First-principles data

1. potassium tetrahydridozincate (K2ZnH4) [I4/mmm]: LAK conventional cell volume (14 atoms) 202.2 Å³, volume per atom 14.45 Å³
2. Ni2RuCu [P4/mmm]: r2SCAN conventional cell volume 46.12 Å³, number of formula units Z 1
3. ScIn2AlO6 [R3]: MACE-MPA-0 (machine-learned potential) conventional cell volume (hexagonal axes) 347.9 Å³, number of atoms in the cell 30
4. calcium subnitride (Ca2N) [R-3m]: PBEsol conventional cell volume (hexagonal axes, Z = 3) 209.2 Å³
5. In2Ga5PSb6 [R3m]: PET-OMAD-S (machine-learned potential) conventional cell volume (hexagonal axes, 42 atoms) 1215 Å³
6. cubic calcium titanium oxide [Pm-3m]: LAK conventional cell volume 58.60 Å³, number of formula units Z 1
7. Zr3Pd [Pm-3n]: PBEsol conventional cell volume 158.2 Å³, number of formula units Z 2
8. Ti2Co2Al [Immm]: PBEsol conventional cell volume (Z = 2) 134.0 Å³
9. NiSbP [P213]: r2SCAN conventional cell volume 201.0 Å³, number of atoms in the cell 12
10. CsPbI2Br [I4/mcm]: r2SCAN+rVV10 conventional cell volume (20 atoms) 918.6 Å³
11. Ga2SnTe [I-42d]: LDA conventional cell volume 457.4 Å³, number of formula units Z 4
12. Ga3In2S2 [R-3m]: PBEsol conventional cell volume (hexagonal axes, 21 atoms) 420.4 Å³, volume per atom 20.02 Å³